| Crystal | Symmetry | Functional | HSE06 hole DOS mass [m_e] | n-type DOS effective mass m_d* at the HSE06 level [m_e] | N_v*K* for holes (HSE06) | Smallest principal hole effective mass (HSE06) [m_e] | HSE06 hole effective mass along the heaviest direction [m_e] | Smallest HSE06-calculated vertical energy distance from the hole band to the next band near the VB edge [eV] |
|---|---|---|---|---|---|---|---|---|
| CaPbSe2 | R-3m | HSE06 | 0.27 | 0.25 | 0.9 | 0.28 | 0.29 | 0.97 |